Calculated properties

r²SCAN run on tetragonal KSr2NSe in P4/mmm finished: volume = 27.1 Å³/atom
r²SCAN run on Cu2F3 in Imm2 finished: volume = 12.3 Å³/atom
r²SCAN run on tetragonal Ti4NbPd3 in P4/mmm finished: volume = 16.1 Å³/atom
r2SCAN+rVV10 run on trigonal Rh2OS2 in P3221 finished: volume = 13.7 Å³/atom
r2SCAN+rVV10 run on monoclinic C13H15F3N2OS in P21 finished: volume = 10.2 Å³/atom
PET-OMat-S (machine-learned potential) run on monoclinic K3NaAg2SbBi in Pm, Pm order with 52% unlike pairs finished: volume = 34.3 Å³/atom
PET-OMat-S (machine-learned potential) run on delta-Pd2Al3 finished: volume = 16.3 Å³/atom
r²SCAN run on B4NAs2Bi in I-4 finished: volume = 12.8 Å³/atom
EAM (force field) run on Ag8Ni in I4/mmm, +3% biaxial strain in the (001) plane finished: volume = 16.8 Å³/atom
r²SCAN run on Ruddlesden-Popper Sr2ZrO4 in I4/mmm finished: volume = 15.5 Å³/atom
r2SCAN+rVV10 run on rhombohedral ordered Hg0.75Cd0.25Cl2 in R-3m finished: volume = 25.2 Å³/atom
r²SCAN run on monoclinic Zr24RuW7N48 in Cm finished: volume = 12.4 Å³/atom